DFT results

With r²SCAN+rVV10, we obtain for monoclinic K$_{3}$As$_{2}$Te$_{4}$ [C2/c, #15] a formation energy from the elements of -0.63 eV per atom.
Calculations on triclinic C$_{30}$H$_{36}$B$_{2}$O$_{4}$ [P$\bar{1}$, #2] with r²SCAN+rVV10 yield a hole band mass in a direction inclined at 6° to [100] of 4.3 m_e.
With r2SCAN meta-GGA, we obtain for monoclinic Hf$_{4}$Cu$_{2}$AsP [Pm, #6] a B$_{0}$ of 160 GPa.
With HSE06 hybrid DFT, we obtain for trigonal AcCoIrO$_{6}$ [P312, #149] a calculated direct band gap of 1.89 eV.
Calculations on P-6m2 GaSe(0001) on R-3c NaNO3(0001) with r²SCAN+rVV10 yield an ideal work of separation of 0.142 J m⁻², a shortest interatomic distance across the interface of 3.24 Å and a dipole potential step across the interface of 0.155 eV.
With r2SCAN meta-GGA, we obtain for tetragonal Cs$_{3}$RbF$_{4}$ [I4/mmm, #139] an energy above hull (E$_{hull}$) of 8 meV/atom, an atomization energy per atom of 3.64 eV per atom and a density of 4.46 g cm⁻³.
Calculations on orthorhombic RuNiGaSi [Pmmm, #47] with HSE06 hybrid DFT yield a near-Fermi-level density of states (DOS, window half-width ≈ 0.2 eV) of 0.327 states/eV per atom and an average band velocity magnitude at E$_{F}$ of 6.098 10⁵ m/s.
Calculations on Li incorporated on the Zn sublattice (LiZn) in cubic Zn$_{4}$Se$_{3}$S [P$\bar{4}$3m, #215] (under the most favorable growth conditions for the defect) with r²SCAN with HSE06 band edges (remark: further charges may be stable) yield a ΔH$_{f}$ (E$_{F}$ = E$_{VBM}$ + E$_{g}$/2) of -0.02 eV.
Calculations on the (010) surface of ramsdellite TiO2 [Pnma] with r2SCAN meta-GGA yield a surface energy per unit area of 0.65 J m⁻². Measurements on TiO2 (rutile, P42/mnm) find a mean surface energy of 2.2 J/m² (surface enthalpy).
Calculations on AgZnPdF6 [C2/c] with r2SCAN meta-GGA yield an E(VB) − E(VB−1) in the spin channel of the valence-band maximum of 0.05 eV.
With r2SCAN meta-GGA, we obtain for Co2HfSi [P63/mmc] a B$_{0}$ of 221 GPa.
With HSE06+SOC, we obtain for electrons in the conduction band of rhombohedral Y$_{3}$In$_{3}$TiS$_{8}$ [R$\bar{3}$m, #166] a highest power factor normalised by the relaxation time at 300 K with a Seebeck coefficient of magnitude no less than 100 microvolts per K of 3.3 ×10¹⁰ W/(m K² s) and a highest power factor normalised by the relaxation time at 600 K with a Seebeck coefficient of magnitude no less than 100 microvolts per K of 11 ×10¹⁰ W/(m K² s).
With r2SCAN meta-GGA, we obtain for the N-Al pair (NO–AlGa) in monoclinic Ga$_{2}$O$_{3}$ (remark: Al_Ga–N_O(+3) has rearranged away from the named sites) an association energy for (Al$_{\mathrm{Ga}}$–N$_{\mathrm{O}}$) (q = +3) formed from Al$_{\mathrm{Ga}}$ (q = 0) + N$_{\mathrm{O}}$ (q = +3) (> 0 is attractive) of -0.15 eV.
With r2SCAN meta-GGA, we obtain for tetragonal Ni$_{12}$CuGe$_{3}$ [P4/mmm, #123] a total magnetic moment per atom of 0.20 μ_B/atom.
Calculations on triclinic KNi$_{2}$O$_{4}$ [P$\bar{1}$, #2] with r²SCAN+U yield a nearest-neighbour Ni–O distance of 1.85 Å and a nearest-neighbour K–O distance of 2.65 Å.
With HSE06+SOC, we obtain for hole-type charge carriers in rhombohedral Zn$_{3}$InAlSe$_{6}$ [R3, #146] a thermoelectric power (TEP) at 600 K with doping of 1e+18 per cubic centimetre of 593 μV K⁻¹, a thermoelectric power (TEP) at 600 K with doping of 1e+19 per cubic centimetre of 397 μV K⁻¹, a thermoelectric power (TEP) at 600 K with doping of 1e+20 per cubic centimetre of 213 μV K⁻¹ and a thermoelectric power (TEP) at 600 K with doping of 1e+21 per cubic centimetre of 84 μV K⁻¹.
Calculations on tetragonal AgReO$_{4}$ [I4$_{1}$/a, #88] with HSE06 hybrid DFT yield an ε$_{inf}$ of 3.88, a n of 1.97, a double refraction of 0.010, an optical reflectivity at photon energies below E$_{g}$ of 0.107 and an electronic polarizability of 9.75 Å³ per formula unit.
With r2SCAN meta-GGA, we obtain for tetragonal HfAgGe [I4/mmm, #139] a partial DOS of Hf 5d states at E$_{F}$ per eV and Hf atom of 0.44, a partial DOS of Ag 4d states at E$_{F}$ per eV and Ag atom of 0.045, a partial DOS of Ge 4s states at E$_{F}$ per eV and Ge atom of 0.010 and a partial DOS of Ge 4p states at E$_{F}$ per eV and Ge atom of 0.13.
With r2SCAN meta-GGA, we obtain for a (201)-oriented surface of monoclinic MgMn$_{2}$N$_{2}$ [C2/m, #12] a surface energy per unit area of 1.31 J m⁻².
With r2SCAN meta-GGA, we obtain for Te in place of Si at the interface of C54-TiSi2(010) on Si(001) (1.35×10¹⁴ per cm²) (remark: a nearly equal site gives another shift; an idealized interface; this method failed its lab check) an electron barrier change due to interface doping, Φ$_{Bn}$(doped) − Φ$_{Bn}$(clean) of -0.02 eV.
With r2SCAN meta-GGA, we obtain for hexagonal NdTa$_{7}$O$_{19}$ [P$\bar{6}$c2, #188] a mean LO phonon frequency ω$_{LO}$ of 81 meV.
With r²SCAN+rVV10 shifted to the HSE06 gap, we obtain for rhombohedral TlPuTe$_{2}$ [R$\bar{3}$m, #166] a calculated absorption onset relative to the band gap of 0.84 eV, an absorption threshold for vertical transitions at α = 10 μm⁻¹ of 2.26 eV, an optical absorption coefficient for vertical transitions at a wavelength of 589 nm of 2.0 per μm and an ideal solar cell efficiency for a 0.5 μm thick absorber with direct absorption only of 11.1 %.
Calculations on a (100)-oriented surface of tetragonal Pd$_{8}$In$_{2}$Se [P4/mmm, #123] (top layer Pd$_{5}$Se, then Pd$_{3}$In$_{2}$ and, on the other side, top layer Pd$_{3}$In$_{2}$, then Pd$_{5}$Se) with r2SCAN meta-GGA yield a mean surface excess energy per unit area of 1.30 J m⁻² and a mean tensile surface stress averaged over in-plane directions of 1.2 N/m.
With r2SCAN meta-GGA, we obtain for orthorhombic YNiGaAl$_{3}$ [Cmcm, #63] a ratio of absorption cross-section to particle volume for a small sphere suspended in water at wavelengths of 400 to 700 nm of 12 μm²/μm³ and a ratio of absorption cross-section to particle volume for a small sphere suspended in water at wavelengths of 700 to 1350 nm of 4.6 μm²/μm³.